First-principles data

With r²SCANh, we obtain for BaMg28CdZn2O32 (space group I4/mmm) a computed band gap of 4.14 eV.

Calculations on ScHBrI (space group R3m) with TASK yield an electron effective mass of 1.58 m_e.

With r²SCAN+rVV10, we obtain for Ra3SrPo4 (space group Cmmm) a minimum strontium–polonium bond distance d_min of 3.51 Å and a minimum radium–polonium bond distance d_min of 3.61 Å.

Calculations on La5Ga2Te2 (space group Cmce) with r²SCAN+rVV10 yield a logarithmic volume derivative of the magnetic moment of 1.16 and a bulk modulus under hydrostatic loading of 51.9 GPa.

With r2SCAN meta-GGA, we obtain for Ba3Pd4P4 (space group Pmmm) a ratio of absorption cross-section to particle volume for a small sphere suspended in water at wavelengths of 400 to 700 nm of 16 μm²/μm³ and a ratio of absorption cross-section to particle volume for a small sphere suspended in water at wavelengths of 700 to 1350 nm of 9.9 μm²/μm³.

Calculations on Pt vacancy in MgPt3O6 (space group Cmmm) (site 2b at 0.5 0 0, in equilibrium with the phases into which the crystal would decompose) with r²SCAN with HSE06 band edges (remark: further charges may be stable) yield an E_f(q = 0, E_F = E_VBM) of 2.42 eV, an E_f(q = -1, E_F = E_VBM) of 2.47 eV and an E_f(q = -2, E_F = E_VBM) of 2.70 eV.

With r2SCAN meta-GGA, we obtain for TiTa2Rh5 (space group Pbam) a magnitude of e²qQ/h at the Ta site of 251 MHz and a highest nuclear quadrupole resonance frequency of tantalum of 53.7 MHz.

Calculations on AgCd2GaS4 (space group Pmn21) with HSE06 hybrid DFT yield an electronic contribution to the dielectric constant of 5.34, a refractive index of 2.31, an optical birefringence of 0.031, a normal-incidence reflectance below the band gap of 0.157 and an electronic polarizability of 26.5 Å³ per formula unit.

Calculations on Mg2SCl2 (space group P-3m1) with r²SCAN+rVV10 yield a magnitude of e²qQ/h at the S site of 0.244 MHz, a highest nuclear quadrupole resonance frequency of sulfur of 0.122 MHz, a main component V_zz of the EFG tensor at Cl of -2.42 ×10²¹ V/m², a η_Q(Cl) of 0.00, a magnitude of e²qQ/h at the Cl site of 4.78 MHz and a highest nuclear quadrupole resonance frequency of chlorine of 2.39 MHz.

With r2SCAN meta-GGA, we obtain for the amorphous Ge2Ta2O9–GaN interface (remark: a learned potential made the glass) a gate dielectric density of 5.07 g/cm^3 and a high-frequency dielectric constant of the insulator of 3.10.

Calculations on a two-dimensional structure of PbGeI4 (space group C2/m) (4-layer slab) with r²SCAN+rVV10 yield a mean nearest-neighbour (NN) spacing of 3.059 Å, a separation of the outermost nuclei along the surface normal of 24.61 Å and an average interlayer distance d of 6.968 Å.

Calculations on scheelite-type BaWO4 (T/K = 600) with r2SCAN meta-GGA yield a phonon thermal conductivity (κ_ph) of 1.4 W/(m K), a κ_L (isotopically pure) of 1.4 W/(m K), a lattice thermal conductivity at a grain size of 100 nm of 1.2 W/(m K), a phononic thermal diffusivity of 0.61 mm²/s, a volumetric specific heat at constant volume of 2.26 MJ/(m³ K) and an anharmonic phonon line width in % of frequency (heat-capacity-weighted average) of 5.4.

With r²SCAN+U+rVV10, we obtain for TiNb3O6 (space group R-3) a bulk modulus B_0 of 167 GPa.

Calculations on Ni2Ge(001) deposited on PtSe2(0001) with r²SCAN+rVV10 yield an ideal work of separation (W_sep) of 1.59 J m⁻², a shortest film–substrate distance of 2.25 Å and a contact potential difference V_CPD of -0.16 eV.

Calculations on a random alloy of Mg0.733Pt0.267S (space group Fm-3m) with r2SCAN meta-GGA (remark: The cell didn't keep the structure that is given, since its atoms lie 0.33 Å (rms) from their sites, so its values are those of a distorted form) yield an average volume per atom of 18.0 A^3/atom.

With r2SCAN meta-GGA, we obtain for BaPd4Ge4 (space group I4/m) a mean Bader atomic volume of barium of 27.8 Å3, a mean Bader atomic volume of palladium of 19.0 Å3 and a mean Bader atomic volume of germanium of 19.1 Å3.

With r²SCAN+U, we obtain for SnVSbO6 (space group P-31c) an electron effective mass of 0.34 m_e.

Calculations on amorphous Bi0.56Ta0.44O1.94 with r²SCAN+rVV10 (remark: a learned potential made the glass; this method failed its lab check; its conductivities tend to be low) yield a κ_AF(600 K) of 0.679 W/(m K).

Calculations on 1L-TiNBr/1L-In2Se3-tet with r²SCAN+rVV10 (remark: unreliable, as it has next to no gap) yield a binding energy E_b of 11.0 meV/Å², an interlayer spacing of 3.50 Å and a potential step due to the interface dipole of 0.280 eV.

With r²SCAN+rVV10, we obtain for the point defect V_{Ga} (q = 0) in ordered Ga0.2Al0.8Sb (space group Imm2) (under gallium-rich conditions) a ΔE_f of 2.90 eV.

With r2SCAN meta-GGA, we obtain for YPt2B2C (space group I4/mmm) a net magnetic moment μ of 0.00 μB per atom.

Calculations on Sc2MgCo (space group P4/mmm) with r2SCAN meta-GGA yield a μ_0M_s of 0.15 T and a DOS spin polarization at E_F of 89 %.

Calculations on C8H11N5 (space group P-1) with r²SCAN+SOC yield a r²SCAN bandgap including SOC of 3.39 eV.

Calculations on the point defect Li_{Zn} in Mg5ZnO6 (space group C2/m) with r²SCAN with HSE06 band edges (remark: further charges may be stable) yield an E_ZPL (electron capture, initial charge 0) of 4.75 eV, a lattice relaxation energy for electron capture by the 0 charge state of 1.16 eV, a mean phonon energy of the q → q − 1 electron-capture transition with q = 0 of 68 meV, a lower bound to the Huang-Rhys S factor for electron capture at a centre in charge state 0 of 16.9, a classical nonradiative multiphonon (NMP) barrier for electron capture in charge state 0 of 2.79 eV and a luminescence band maximum for radiative capture of an electron by the defect with charge 0 of 3.59 eV.